With LDA, we obtain for KCo2Hg9 (P6/mmm) (remark: another spin order may be lower) a magnetic moment of 2.34 μB/formula unit. Calculations on orthorhombic Hf3Fe4P4 (Immm) with r²SCAN yield a magnetic moment of 7.90 μB/formula unit. With r²SCAN, we obtain for orthorhombic Ac3Au2Si2 (Imm2) a magnetic moment of 0.00 μB/formula unit. Calculations on rhombohedral MgTaN2 (R-3m) with r²SCAN yield a magnetic moment of 0.00 μB/formula unit. With r2SCAN+U+rVV10, we obtain for RbMn2PuCl8 (R32) a magnetic moment of 15.0 μB/formula unit. With HISS, we obtain for cubic WRu (Pm-3m) (remark: another spin order may be lower) a magnetic moment of 1.59 μB/formula unit. Calculations on Ba2NiThO6 (Fm-3m) with r2SCAN+U yield a magnetic moment of 0.00 μB/formula unit. With r²SCAN, we obtain for Ni2Ag3 (R-3m) (remark: another spin order may be lower) a magnetic moment of 0.92 μB/formula unit. Calculations on orthorhombic La4Y8Ni8Cu4Si20SeS3 (Pmm2) with r²SCAN yield a magnetic moment of 0.00 μB/formula unit. With LDA, we obtain for A-type Ce2O3 a magnetic moment of 1.99 μB/formula unit. Calculations on cubic Cs2CuCoF6 (Fm-3m) with GGA-PBEsol (remark: another spin order may be lower) yield a magnetic moment of 2.68 μB/formula unit. With PBE+U, we obtain for rhombohedral FeCrO3 (R32) a magnetic moment of 0.00 μB/formula unit.